Simulation summary

Cs2NiF6 in Fm-3m was studied in vdW-DF-cx, where its unit cell volume (Z = 4) equals 691.1 Å³.